- CuGe2SiAs4 [Fmm2]: r2SCAN energy above the convex hull 73 meV per atom, atomisation energy per atom 3.48 eV per atom, total density of states (TDOS) at E_F 0.24 per eV per atom, band value of the electronic specific heat coefficient 4.48 mJ/(mol K²), crystallographic density D_x 5.05 g/cm^3
- SrIr3Ge2 [P6/mmm]: r2SCAN energy above the convex hull 45 meV per atom, atomisation energy per atom 5.71 eV per atom, total density of states (TDOS) at E_F 0.39 per eV per atom, band value of the electronic specific heat coefficient 5.52 mJ/(mol K²), crystallographic density D_x 12.63 g/cm^3, DFT+SOC formation energy -0.534 eV per atom
- Nb14PtSn [Cmmm]: r2SCAN energy above the convex hull 50 meV per atom, atomisation energy per atom 6.32 eV per atom, total density of states (TDOS) at E_F 0.90 per eV per atom, band value of the electronic specific heat coefficient 34.1 mJ/(mol K²), crystallographic density D_x 9.31 g/cm^3, DFT+SOC formation energy -0.134 eV per atom
- Y4IrInGe4 [C2/m]: r2SCAN energy above the convex hull 0.0 meV per atom, atomisation energy per atom 5.08 eV per atom, total density of states (TDOS) at E_F 0.27 per eV per atom, band value of the electronic specific heat coefficient 6.4 mJ/(mol K²), crystallographic density D_x 7.37 g/cm^3, DFT+SOC formation energy -0.924 eV per atom
- Sr5In9 [R-3m]: r2SCAN energy above the convex hull 80 meV per atom, atomisation energy per atom 2.72 eV per atom, total density of states (TDOS) at E_F 0.38 per eV per atom, band value of the electronic specific heat coefficient 12.7 mJ/(mol K²), crystallographic density D_x 5.77 g/cm^3
- Ta2Nb5Ir [I4/mmm]: r2SCAN energy above the convex hull 21 meV per atom, atomisation energy per atom 7.14 eV per atom, total density of states (TDOS) at E_F 0.64 per eV per atom, band value of the electronic specific heat coefficient 12.00 mJ/(mol K²), crystallographic density D_x 12.18 g/cm^3, DFT+SOC formation energy -0.249 eV per atom
- IrPd2Zn5 [I4/mmm]: r2SCAN energy above the convex hull 42 meV per atom, atomisation energy per atom 3.23 eV per atom, total density of states (TDOS) at E_F 0.25 per eV per atom, band value of the electronic specific heat coefficient 4.64 mJ/(mol K²), crystallographic density D_x 11 g/cm^3, DFT+SOC formation energy -0.387 eV per atom
- Y4Mg5Co2 [P2/m]: r2SCAN energy above the convex hull 66 meV per atom, atomisation energy per atom 3.19 eV per atom, total density of states (TDOS) at E_F 0.70 per eV per atom, band value of the electronic specific heat coefficient 18.0 mJ/(mol K²), crystallographic density D_x 3.64 g/cm^3
- ScFe2GaC [Cmcm]: r2SCAN energy above the convex hull 103 meV per atom, atomisation energy per atom 5.01 eV per atom, total density of states (TDOS) at E_F 0.47 per eV per atom, band value of the electronic specific heat coefficient 5.60 mJ/(mol K²), crystallographic density D_x 6.02 g/cm^3
- BaPd2Zn9 [I41/amd]: r2SCAN energy above the convex hull 16 meV per atom, atomisation energy per atom 2.31 eV per atom, total density of states (TDOS) at E_F 0.52 per eV per atom, band value of the electronic specific heat coefficient 14.6 mJ/(mol K²), crystallographic density D_x 7.73 g/cm^3
- Mg2PtGa [P63/mmc]: r2SCAN energy above the convex hull 0.0 meV per atom, atomisation energy per atom 3.69 eV per atom, total density of states (TDOS) at E_F 0.26 per eV per atom, band value of the electronic specific heat coefficient 2.48 mJ/(mol K²), crystallographic density D_x 7.35 g/cm^3, DFT+SOC formation energy -0.699 eV per atom
- La2InGe2 [Pbam]: r2SCAN energy above the convex hull 14 meV per atom, atomisation energy per atom 4.46 eV per atom, total density of states (TDOS) at E_F 0.38 per eV per atom, band value of the electronic specific heat coefficient 4.40 mJ/(mol K²), crystallographic density D_x 6.71 g/cm^3
- Y4Rh3Bi8 [P-4m2]: r²SCAN+rVV10 energy above the convex hull 76 meV per atom, atomisation energy per atom 4.32 eV per atom, total density of states (TDOS) at E_F 0.61 per eV per atom, band value of the electronic specific heat coefficient 21.4 mJ/(mol K²), crystallographic density D_x 10.01 g/cm^3, DFT+SOC formation energy -0.613 eV per atom
- TbPd2Ge [Pnma]: r2SCAN energy above the convex hull 0.0 meV per atom, total density of states (TDOS) at E_F 0.33 per eV per atom, band value of the electronic specific heat coefficient 3.12 mJ/(mol K²), crystallographic density D_x 10.11 g/cm^3
- Ag4Au4In3 [Immm]: r2SCAN energy above the convex hull 69 meV per atom, atomisation energy per atom 3.05 eV per atom, total density of states (TDOS) at E_F 0.30 per eV per atom, band value of the electronic specific heat coefficient 7.7 mJ/(mol K²), crystallographic density D_x 12.52 g/cm^3, DFT+SOC formation energy -0.105 eV per atom
- BaAgAu10 [Pmmm]: r2SCAN energy above the convex hull 36 meV per atom, atomisation energy per atom 3.49 eV per atom, total density of states (TDOS) at E_F 0.24 per eV per atom, band value of the electronic specific heat coefficient 7.0 mJ/(mol K²), crystallographic density D_x 14.6 g/cm^3, DFT+SOC formation energy -0.232 eV per atom
- BaYPt2P2 [P-3m1]: r2SCAN energy above the convex hull 16 meV per atom, atomisation energy per atom 5.42 eV per atom, total density of states (TDOS) at E_F 0.19 per eV per atom, band value of the electronic specific heat coefficient 2.70 mJ/(mol K²), crystallographic density D_x 8.72 g/cm^3, DFT+SOC formation energy -1.357 eV per atom
- V5Ru6Zn [Immm]: r2SCAN energy above the convex hull 17 meV per atom, atomisation energy per atom 5.56 eV per atom, total density of states (TDOS) at E_F 0.72 per eV per atom, band value of the electronic specific heat coefficient 20.3 mJ/(mol K²), crystallographic density D_x 9.62 g/cm^3
- YZrAg [Cmcm]: r2SCAN energy above the convex hull 85 meV per atom, atomisation energy per atom 4.36 eV per atom, total density of states (TDOS) at E_F 0.77 per eV per atom, band value of the electronic specific heat coefficient 5.43 mJ/(mol K²), crystallographic density D_x 6.71 g/cm^3
- TiRu6Si5 [Cmmm]: r2SCAN energy above the convex hull 19 meV per atom, atomisation energy per atom 6.23 eV per atom, total density of states (TDOS) at E_F 0.10 per eV per atom, band value of the electronic specific heat coefficient 2.8 mJ/(mol K²), crystallographic density D_x 8.71 g/cm^3
- Y7Ir2Te2 [Imm2]: r2SCAN energy above the convex hull 0.0 meV per atom, atomisation energy per atom 5.35 eV per atom, total density of states (TDOS) at E_F 0.60 per eV per atom, band value of the electronic specific heat coefficient 15.6 mJ/(mol K²), crystallographic density D_x 7.05 g/cm^3, DFT+SOC formation energy -1.014 eV per atom
- Mg2AgAu4Sn [R-3m]: r2SCAN energy above the convex hull 59 meV per atom, atomisation energy per atom 3.23 eV per atom, total density of states (TDOS) at E_F 0.26 per eV per atom, band value of the electronic specific heat coefficient 4.96 mJ/(mol K²), crystallographic density D_x 12.05 g/cm^3, DFT+SOC formation energy -0.319 eV per atom
- Y4CBrCl4 [C2/m]: r²SCAN+rVV10 energy above the convex hull 11 meV per atom, atomisation energy per atom 5.16 eV per atom, total density of states (TDOS) at E_F 0.40 per eV per atom, band value of the electronic specific heat coefficient 9.4 mJ/(mol K²), crystallographic density D_x 4.11 g/cm^3
- Ag3Pt3Te8 [R-3m]: r²SCAN+rVV10 energy above the convex hull 110 meV per atom, atomisation energy per atom 3.61 eV per atom, total density of states (TDOS) at E_F 0.57 per eV per atom, band value of the electronic specific heat coefficient 18.8 mJ/(mol K²), crystallographic density D_x 8.45 g/cm^3, DFT+SOC formation energy -0.174 eV per atom
- ordered HgTe0.75S0.25 [R3m]: r²SCAN+rVV10 energy above the convex hull 41 meV per atom, atomisation energy per atom 1.84 eV per atom, total density of states (TDOS) at E_F 0.03 per eV per atom, band value of the electronic specific heat coefficient 0.14 mJ/(mol K²), crystallographic density D_x 7.81 g/cm^3, DFT+SOC formation energy -0.157 eV per atom
- Y6InGa2 [Immm]: r2SCAN energy above the convex hull 3 meV per atom, atomisation energy per atom 4.19 eV per atom, total density of states (TDOS) at E_F 0.50 per eV per atom, band value of the electronic specific heat coefficient 10.71 mJ/(mol K²), crystallographic density D_x 5.24 g/cm^3
- HfZr5Rh6 [C2/m]: r2SCAN energy above the convex hull 0.0 meV per atom, atomisation energy per atom 6.52 eV per atom, total density of states (TDOS) at E_F 0.42 per eV per atom, band value of the electronic specific heat coefficient 12.0 mJ/(mol K²), crystallographic density D_x 9.65 g/cm^3, DFT+SOC formation energy -0.898 eV per atom
- SrZnOsO5 [P-1]: r2SCAN energy above the convex hull 15 meV per atom, atomisation energy per atom 5.02 eV per atom, total density of states (TDOS) at E_F 0.26 per eV per atom, band value of the electronic specific heat coefficient 4.96 mJ/(mol K²), crystallographic density D_x 6.72 g/cm^3, DFT+SOC formation energy -1.825 eV per atom
- Zr3PtCu2Al3 [P-62m]: r2SCAN energy above the convex hull 0.0 meV per atom, atomisation energy per atom 5.30 eV per atom, total density of states (TDOS) at E_F 0.43 per eV per atom, band value of the electronic specific heat coefficient 9.00 mJ/(mol K²), crystallographic density D_x 7.37 g/cm^3, DFT+SOC formation energy -0.713 eV per atom
- Sc3Mg7 [C2/m]: r2SCAN energy above the convex hull 8 meV per atom, atomisation energy per atom 2.43 eV per atom, total density of states (TDOS) at E_F 0.70 per eV per atom, band value of the electronic specific heat coefficient 16.5 mJ/(mol K²), crystallographic density D_x 2.22 g/cm^3
- LaY4As5 [C2/m]: r²SCAN+rVV10 energy above the convex hull 14 meV per atom, atomisation energy per atom 5.51 eV per atom, total density of states (TDOS) at E_F 0.07 per eV per atom, band value of the electronic specific heat coefficient 1.7 mJ/(mol K²), crystallographic density D_x 5.67 g/cm^3
- CaTaNb2O8 [Cmmm]: r2SCAN energy above the convex hull 83 meV per atom, atomisation energy per atom 6.82 eV per atom, total density of states (TDOS) at E_F 0.03 per eV per atom, band value of the electronic specific heat coefficient 0.8 mJ/(mol K²), crystallographic density D_x 5.97 g/cm^3, DFT+SOC formation energy -3.021 eV per atom